First-principles data

With DFT (LDA), we obtain for CuZnHgBTe$_4$ [I-4, #82] a unit-cell volume (Z = 2) of 406.3 Å³. Calculations on Ni$_6$IrZn [P4/mmm, #123] with DFT (r2SCAN) yield a cell volume V (Z = 1) of 90.64 Å³. With r2SCAN+rVV10, we obtain for BiBS3 [P63] a volume of the conventional unit cell (10 atoms) of 225.1 Å³ and a volume per atom of 22.51 Å³. Calculations on RbAgCd$_4$As$_2$ [R-3m, #166] with DFT-PBE yield a unit-cell volume (hexagonal axes) of 678.5 Å³, a number of atoms in the cell of 24 and a volume per atom of 28.27 Å³. Calculations on ZrTi$_4$MoN$_6$ [P3m1, #156] with DFT (r2SCAN) yield a volume of the unit cell of 119.9 Å³, a number of atoms in the cell of 12 and a volume per atom of 9.988 Å³. With hybrid DFT (HSE06), we obtain for Cd$_3$ZnO$_4$ [P-43m, #215] a cell volume of 120.8 Å³, a number of formula units Z of 1 and a volume per atom of 15.10 Å³. Calculations on Mg2Ir6B [Fm-3m] with DFT (r2SCAN) yield a unit cell volume of 502.2 Å³ and a number of formula units Z of 4. Calculations on Cd3Hg2Se5 [I-4m2] with PET-OMAD-S (machine-learned potential) yield a unit-cell volume of 568.0 Å³ and a number of atoms in the cell of 20. With DFT (r2SCAN), we obtain for BaLa$_3$O$_3$ [R3m, #160] a cell volume (hexagonal axes) of 460.5 Å³, a number of formula units Z of 3 and a volume per atom of 21.93 Å³. With DFT (r2SCAN), we obtain for GaAlNP [P3m1, #156] a unit cell volume of 62.01 Å³, a number of atoms in the cell of 4 and a volume per atom of 15.50 Å³. With rev-vdW-DF2, we obtain for ordered Mg$_{0.4}$Cd$_{0.6}$O [Imm2, #44] a unit cell volume (20 atoms) of 291.1 Å³. Calculations on InAl$_6$Sb$_3$As$_4$ [C2/m, #12] with SOGGA yield a cell volume V of 576.0 Å³ and a number of atoms in the cell of 28. Calculations on Na$_2$B$_2$F$_7$(BF$_4$) [C2, #5] with DFT-PBE yield a unit cell volume (Z = 2) of 615.0 Å³ and a volume per atom of 19.22 Å³. Calculations on BaAg2Te2 [C2/m] with DFT (r2SCAN) yield a unit-cell volume of 313.2 Å³, a number of atoms in the cell of 10 and a volume per atom of 31.32 Å³. With DFT-PBEsol, we obtain for LiAgHgSnS3Te [Cm] a unit-cell volume (32 atoms) of 808.2 Å³. With DFT-PBE, we obtain for B2 PtAl a unit cell volume (Z = 1) of 29.49 Å³. With PET-OMat-S (machine-learned potential), we obtain for InAlSi [F-43m, #216] a unit cell volume (12 atoms) of 273.7 Å³. Calculations on CsPrP$_4$O$_{12}$ [P2$_1$, #4] with DFT (r2SCAN) yield a cell volume V of 583.9 Å³ and a number of formula units Z of 2. With DFT (r2SCAN), we obtain for Sc$_3$Y$_2$N$_5$ [I4/mmm, #139] a volume of the conventional unit cell (20 atoms) of 257.0 Å³. Calculations on BaTiWO$_6$ [P312, #149] with DFT (r2SCAN) yield a unit cell volume (Z = 1) of 133.6 Å³ and a volume per atom of 14.84 Å³. Calculations on dithorium trisulfide [Pnma, #62] with RPBE yield a unit-cell volume of 477.0 Å³ and a number of atoms in the cell of 20. Calculations on V$_3$MoCu$_4$Al$_4$ [I4mm, #107] with PET-MAD-S 1.6 (machine-learned potential) yield a unit cell volume (24 atoms) of 322.5 Å³. With MS2, we obtain for Ag2In2GeSe6 [Cc] a cell volume of 1159 Å³ and a number of formula units Z of 4. With MACE-MPA-0 (machine-learned potential), we obtain for Ag2NiCu2Al5 [Cm] a cell volume (Z = 2) of 306.0 Å³ and a volume per atom of 15.30 Å³.